First-principles data

Compound	Symmetry	Functional	Result
rhombohedral PbBaO₂	R3̄m, No. 166	MACE-MPA-0 (machine-learned potential)	unit cell volume (hexagonal axes, 12 atoms) 295.2 Å³
trigonal bismuth telluride iodide	P3m1, No. 156	rev-vdW-DF2	cell volume V (Z = 1) 114.8 Å³; volume per atom 38.28 Å³
Zr3PS4	R-3m	DFT (r2SCAN)	conventional cell volume (hexagonal axes) 537.4 Å³; number of atoms in the cell 24
Zr3Ge2O10	I41/a	DFT (r2SCAN)	unit cell volume 1288 Å³; number of formula units Z 8
BaAgO2	Cmcm	DFT (r2SCAN)	volume of the conventional unit cell (16 atoms) 289.6 Å³; volume per atom 18.10 Å³
orthorhombic CuPd₂P	Pnma, No. 62	DFT (r2SCAN)	unit-cell volume (Z = 4) 224.0 Å³; volume per atom 14.00 Å³
tetragonal Ta₃Pb₂CsO₁₀	P4/mmm, No. 123	DFT (r2SCAN)	unit cell volume 242.1 Å³; number of atoms in the cell 16
MgYPd	P63/mmc	PET-OMat-S (machine-learned potential)	conventional cell volume 131.2 Å³; number of formula units Z 2